First-principles data

| formula | space group | method | remark | ΔH<sub>f</sub> [eV atom⁻¹] | experiment |
|---|---|---|---|---|---|
| BaCoSi2 | Cmcm | r2SCAN | - | -0.21 | - |
| Ba4Au3Ge20 | Pm-3n | vdW-DF3-opt2 | - | -0.35 | - |
| At<sub>2</sub>GeSc<sub>2</sub> | R-3m | r²SCAN+rVV10 | - | -1.09 | - |
| La<sub>2</sub>Na<sub>3</sub>PaS<sub>6</sub> | C2/m | r2SCAN | - | -1.97 | - |
| Cu<sub>5</sub>InZn<sub>4</sub> | P4/mmm | r2SCAN | - | -0.07 | - |
| PdZn4 | Immm | HSE06 | doubtful: it relaxed to a cell whose proportions differ from the given one's by over 8% | -0.31 | - |
| AgAl<sub>3</sub>As<sub>2</sub>Se<sub>2</sub> | P-4m2 | r2SCAN | - | -0.67 | - |
| AuBi<sub>8</sub>Pd<sub>3</sub> | R-3 | r²SCAN+rVV10 | - | -0.15 | - |
| BaCo<sub>4</sub>LaP<sub>4</sub> | P4/mmm | r2SCAN | - | -0.93 | - |
| CNSi<sub>2</sub>Ti<sub>4</sub> | P-3m1 | r2SCAN | - | -1.11 | - |
| Co<sub>2</sub>NbSb | Fm-3m | r2SCAN | - | 0.04 | - |
| LaSc<sub>2</sub>Y<sub>7</sub> | Immm | r2SCAN | - | 0.07 | - |
| AmCaO<sub>6</sub>Sr<sub>2</sub> | P2<sub>1</sub>/c | r2SCAN | - | -2.88 | - |
| CdLiRbS<sub>2</sub> | I-4m2 | r²SCAN+rVV10 | - | -1.24 | - |
| HgWO<sub>4</sub> (mercury tungstate) | C2/c | r2SCAN | - | -1.71 | formation enthalpy = -937 kJ/mol (298 K) |
| SiSn<sub>5</sub> | C2/m | r2SCAN | - | 0.07 | - |